According to r²SCAN, K₂Ni₃Se₄ in Fmmm, no. 69 has a ρ of 4.50 g/cm^3, an energy relative to the most stable decomposition products of -50 meV/atom and an atomization energy per atom of 3.61 eV atom⁻¹. According to HSE06, ScAlN₂ in P6₃mc, no. 186 has a calculated band gap Eg of 4.19 eV. According to r²SCAN, Ca2RhSi2 in C2/m has a ρ of 3.87 g/cm^3, an energy relative to the most stable decomposition products of 49 meV/atom, an atomization energy per atom of 4.55 eV atom⁻¹ and a N(EF) of 0.38 per eV per atom. At the r²SCAN+rVV10 level, Cs₆PtS₂ in P6̄2m, no. 189 shows a V/N of 38.7 Å³ per atom. At the r²SCAN level, LiB6C in Amm2 shows a magnetic moment per atom of 0.00 μ_B/atom. At the PET-OMAD-S (machine-learned potential) level, MoP in P-6m2 (+1.5% uniaxial strain along [1-100], other dimensions held) shows an E(ε) − E(0) of 2.841 meV/atom and a uniaxial stress σ (positive in tension) of 4.265 GPa. At the PET-OMAD-S (machine-learned potential) level, ScPt₂ in Fd3̄m, no. 227 shows a minimum optical phonon frequency ω_min at the Γ point (imaginary modes negative) of -56.53 cm-1. Experiment gives CaZn2As2 (P-3m1) a density of 5.06 g/cm³ (CaAl2Si2 type, X-ray density, X-ray diffraction). According to HSE06, CaZn2As2 in P-3m1 has a calculated direct band gap of 1.23 eV and a ρ of 5.04 g/cm^3. At the r²SCAN+rVV10 level, ScZrPCl₂ in P3m1, no. 156 shows a ρ of 3.73 g/cm^3, an energy relative to the most stable decomposition products of 65 meV/atom, an atomization energy per atom of 5.26 eV atom⁻¹ and a N(EF) of 0.41 per eV per atom. At the r²SCAN, of the electrons alone, at long wavelengths level, Sn₂SeBr₂ in R3̄m, no. 166 shows a birefringence δ of 0.733 and a refractive index of 2.945. According to phonons alone in PBEsol, at 300 K, YCuSn in P63mc has an electron mean free path λ (300 K) of 29.5 nm. According to HSE06, CsZnAlF6 in Imma has a calculated band gap Eg of 7.56 eV. Experimentally, TiC (Fm-3m) has a formation enthalpy of -0.954 eV/atom (298.15 K, oxygen bomb calorimetry). According to RPBE, rock-salt TiC has a formation energy per atom of -0.87 eV atom⁻¹. According to r²SCAN+rVV10, LaAuCd in P-62m has a formation energy per atom of -0.72 eV atom⁻¹. At the EAM (force field) level, NiCuAl3 in P3m1 shows a stiffness matrix element C44 of 18.28 GPa, an isotropic Poisson ratio (VRH) of 0.441, an aggregate compressional wave velocity VP of 4.895 km s⁻¹, a polycrystalline transverse sound velocity of 1.590 km s⁻¹ and a Debye characteristic temperature from elastic data of 214.4 K. As measured, ZnTe (F-43m) at ambient pressure has a band gap of 2.3 eV (bulk). At the GW (G0W0 from PBEsol) level, zinc-blende ZnTe (pressurized to 1.5 GPa) shows a calculated minimum vertical band gap of 2.389 eV.